First-principles data

Ba2SrZn3F12 (R-3m) by r2SCAN meta-GGA -> electrons per atom (filled shells, Ba 5p) 5.9, band centre from the valence band top (filled shells, Ba 5p) -10.06 eV, electrons per atom (filled shells, Zn 3d) 10, band centre from the valence band top (filled shells, Zn 3d) -2.98 eV, electrons per atom (filled shells, F 2p) 5.8, band centre from the valence band top (filled shells, F 2p) -2.57 eV
AgGaSe2O8 (C2/m), +3.6% uniaxial strain along [001] by GGA-PBEsol -> calculated smallest direct gap 1.037 eV
ScTe4 (P4/mcc) by Eliashberg theory (on r2SCAN's linear response, with PBEsol's spin-orbit correction) -> Sommerfeld coefficient γ in r2SCAN, with any correction for spin-orbit coupling 8.28 mJ/(mol K²), superconducting temperature by anisotropic Eliashberg theory in r2SCAN, with any correction for spin-orbit coupling 2.2 K, electron-phonon coupling λ 0.65, superconducting temperature by isotropic Eliashberg theory in r2SCAN, with any correction for spin-orbit coupling 2.1 K, London penetration depth without defects in r2SCAN, with any correction for spin-orbit coupling 88 nm, coherence length without defects in r2SCAN, with any correction for spin-orbit coupling 193 nm
Ca3Pd2Ga2 (Pbcm) by GGA-PBEsol -> superconducting temperature at other mu star (0.10) 0.00 K, superconducting temperature at other mu star (0.16) 0.00 K
Y2Rh5GaB2 (P4/mbm) by r2SCAN meta-GGA -> absorption of a small sphere in water (400 to 700 nm) 14 μm²/μm³, absorption of a small sphere in water (700 to 1350 nm) 5.8 μm²/μm³
CsRbPb2F6 (Amm2) by r2SCAN meta-GGA -> distance to the next valence band 1.06 eV
Y5NiSe4 (I4/m) by HSE06 hybrid DFT -> sizes of the largest moments within atomic spheres (Ni) 0.27 μB
Sr3Ag2Au (Cmmm) by r2SCAN meta-GGA -> plasma frequency 5.28 eV, rms Fermi velocity 6.37 ×10⁵ m/s, resistivity times mean free path 12.0 ×10⁻¹⁶ Ω m², lowest plasma frequency 5.12 eV, highest plasma frequency 5.53 eV, resistivity times mean free path along best axis 11.3 ×10⁻¹⁶ Ω m²
Mg3Si2O5(OH)4 (P31m), mobile electrons by r2SCAN+SOC -> highest power factor over relaxation time (300 K) 3.0 ×10¹⁰ W/(m K² s), highest power factor over relaxation time (600 K) 8.2 ×10¹⁰ W/(m K² s), highest power factor over relaxation time (900 K) 15 ×10¹⁰ W/(m K² s)
Ca2ZrTiGe2O10 (P-1) by r2SCAN meta-GGA -> percent change of axes for 1 percent of volume (a) 0.42, percent change of axes for 1 percent of volume (b) 0.19, percent change of axes for 1 percent of volume (c) 0.37
MgCd2S2Se (Imm2), at 3 GPa by r2SCAN meta-GGA -> calculated band gap 2.1 eV
Zn8Se7S (F-43m) by r2SCAN meta-GGA -> shear modulus 30.7 GPa, Young's modulus 79.8 GPa, Poisson ratio 0.30, density 5.15 g/cm³, hydrostatic bulk modulus 66.5 GPa, universal anisotropy index 0.81
Ag2HfCl6 (R-3) by GGA-PBEsol -> lowest optical phonon at the zone centre (negative if imaginary) 34.90 cm⁻¹, mean electronic relative permittivity 4.181, long-wavelength refractive index (mean over directions) 2.045, birefringence (extraordinary less ordinary index) 0.059
NiPdF6 (R-3), temperature: 600 K by r2SCAN+U -> cubic forces at classical thermal displacements percent of harmonic 24, four phonon percent of heat carrying phonons scattering 13, tunnelling percent of conductivity 7
Ac2MgGa7 (P-4m2) by r2SCAN meta-GGA -> resistivity times mean free path along worst axis 43.3 ×10⁻¹⁶ Ω m²
CsHgZnF6 (Imma) by HSE06 hybrid DFT -> sizes of the largest moments within atomic spheres (Hg) 0.29 μB, sizes of the largest moments within atomic spheres (F) 0.16 μB
Pd7AlGe2 (I4/mmm) by r2SCAN meta-GGA -> states at the Fermi level per eV per atom of its element (Pd 4d) 0.18, states at the Fermi level per eV per atom of its element (Al 3p) 0.32, states at the Fermi level per eV per atom of its element (Ge 4s) 0.061, states at the Fermi level per eV per atom of its element (Ge 4p) 0.37
Ag2AlGaTe4 (I-4) by GGA-PBEsol -> hole mass (harmonic mean over directions) 0.159 m_e
Co2Sn3Te3 (R-3) by r2SCAN+SOC -> valence spin splitting 0.00 meV, valence spin splitting coefficient α 0.00 eV Å, conduction spin splitting 0.00 meV, conduction spin splitting coefficient α 0.00 eV Å
Nb2OF8 (P2/c) by r2SCAN+rVV10 -> energy above hull 42 meV/atom, cohesive energy 5.42 eV/atom, density 3.77 g/cm³
GaAl7N8 (Cm), N self-interstitial, Δμ at the growth limit of lowest defect ΔHf by r2SCAN with HSE06 band edges -> formation energy with Fermi level at valence band top (charge +2) 3.00 eV, formation energy with Fermi level at valence band top (charge 0) 5.94 eV, formation energy with Fermi level at valence band top (charge -1) 8.68 eV, formation energy with Fermi level at valence band top (charge -2) 14.57 eV, formation energy with Fermi level at valence band top (charge -3) 18.84 eV
SrCuZnGe2 (I-4m2) by r2SCAN meta-GGA -> colour CIELAB (L*) 73, colour CIELAB (a*) 1, colour CIELAB (b*) -5, colour CIELAB (C*) 5
AgBiZnO4 (Imma) by r2SCAN+SOC (remark: The undoped crystal's own electrons and holes change the coefficient by 10 μV/K or more up to 10²¹ per cm³ at 300 K, up to 10²¹ at 600 K and up to 10²¹ at 900 K, and the second set's often at heavier doping and lower temperature too. Those values, of which some even have their sign reversed, hang on the overlap, and on giving electrons and holes the same relaxation time. r2SCAN can close a real gap. HSE06 gives these bands a gap of 0.37 eV; The holes are so heavy that they may hop rather than move in bands, which the calculation assumes) -> undoped conductivity over relaxation time (a, 300 K) 6.2 ×10¹⁸ per Ω m s, undoped conductivity over relaxation time (a, 600 K) 11 ×10¹⁸ per Ω m s, undoped conductivity over relaxation time (a, 900 K) 16 ×10¹⁸ per Ω m s, undoped conductivity over relaxation time (b, 300 K) 4.5 ×10¹⁸ per Ω m s, undoped conductivity over relaxation time (b, 600 K) 9.7 ×10¹⁸ per Ω m s, undoped conductivity over relaxation time (b, 900 K) 16 ×10¹⁸ per Ω m s
C3H2N2O3 (P21/c) by r2SCAN+rVV10 shifted to the HSE06 gap -> onset of direct absorption at 1 per μm 4.59 eV, calculated onset above band gap 0.27 eV, onset of direct absorption at 10 per μm 5.39 eV, direct absorption at 589 nm 0.00 per μm, efficiency of an ideal solar cell 0.5 μm thick by direct absorption 0.0 %
Ca2Mg5As3N2 (I4/mmm) by r2SCAN meta-GGA (remark: metallic, and in good metals electrons carry most of the heat) -> bulk over shear modulus 1.47, longitudinal sound speed 6.37 km/s, transverse sound speed 3.80 km/s, mean sound speed 4.21 km/s, Debye temperature 482 K, minimum lattice thermal conductivity 1.2 W/(m K)
VCrP2 (P-3m1) by r2SCAN meta-GGA -> quadrupole coupling size (Cr) 12.6 MHz, highest NQR line (Cr) 7.13 MHz, field gradient Vzz (P) 0.54 ×10²¹ V/m², field gradient's asymmetry (P) 0.33
TlAsO3 (R-3) by r2SCAN+rVV10 -> exfoliation energy 15.2 meV/Å², exfoliation energy 31 meV/atom, layer ionisation energy 5.95 eV
Ag2CdGeTe2Se2 (C2) by HSE06 with spin-orbit coupling -> calculated band gap 0.6 eV
Hf3Co2Ni (Cmmm) by r2SCAN meta-GGA -> volume 16 Å³/atom
Y3Mg3PdPtCu (P-6) by r2SCAN meta-GGA -> states at Fermi level with spin-orbit coupling 0.77 per eV per atom
Sr2BiTaO6 (C2/m) by HSE06 hybrid DFT -> electronic permittivity 4.68, refractive index 2.16, birefringence 0.033, reflectance below the gap 0.135, electronic polarisability 19.5 Å³ per formula unit
C8H4F3N (P21/c), F vacancy, crystallographic site 4e, x/a = 0.2, y/b = 0.61, z/c = 0.25 by r2SCAN+rVV10 with HSE06 band edges (remark: further charges may be stable) -> transition level above valence band (+1/0) 1.34 eV, transition level below conduction band (+1/0) 3.43 eV